r²SCAN+U run on RbIn2CrF6 in Pnnm finished: site moments (Cr) = 2.42 μB
r2SCAN meta-GGA run on CrPt7 in Fm-3m finished: site moments (Cr) = 3.33 μB
r2SCAN meta-GGA run on CeCr4Se8 in R-3m finished: site moments (Ce) = 0.63 μB
r2SCAN meta-GGA run on Na3Mn3CrSe8 in R-3m finished: site moments (Mn) = 3.80 μB, site moments (Cr) = 2.90 μB
r²SCAN+U run on MnNpO4 in Cmmm finished: site moments (Mn) = 3.77 μB, site moments (Np) = 1.52 μB
r2SCAN meta-GGA run on RbHgPdF6 in C2 finished: site moments (Pd) = 0.61 μB
r2SCAN meta-GGA run on Sr2CaNpO6 in P21/c finished: site moments (Np) = 1.01 μB
r2SCAN meta-GGA run on Na3RhPu3S8 in R-3m finished: site moments (Rh) = 0.03 μB, site moments (Pu) = 4.51 μB
r2SCAN meta-GGA run on UZrN2 in R-3m finished: site moments (U) = 1.64 μB, site moments (N) = -0.05 μB
r2SCAN meta-GGA run on CrNi9Si2 in P4/mmm finished: site moments (Cr) = 2.28 μB
r2SCAN meta-GGA run on Fe4Ni5Pd2 in C2/m finished: site moments (Pd) = 0.24 μB
r2SCAN meta-GGA run on Yb2RhIrO6 in C2/m finished: site moments (Yb) = 0.74 μB, site moments (Rh) = 0.04 μB, site moments (Ir) = 0.20 μB
r²SCAN+U run on RbCr3F9 in P6/mmm finished: site moments (Cr) = 2.71 μB
r2SCAN meta-GGA run on KNpMoO6 in P-31c finished: site moments (Np) = 1.47 μB, site moments (Mo) = 0.30 μB, site moments (O) = -0.05 μB
r2SCAN meta-GGA run on Sr2EuCu2NbO8 in I4/mcm finished: site moments (Eu) = 6.06 μB
r2SCAN meta-GGA run on TiFe3Rh4 in P4/mmm finished: site moments (Ti) = -0.12 μB, site moments (Rh) = 0.85 μB